Calculated properties

Formula	Symmetry	Method	Maximum local spin moment [μ_B]	Largest magnitude of the atomic orbital moment μ_L [μ_B]
CrNiF6	#148	PBEsol+SOC	1.879	0.169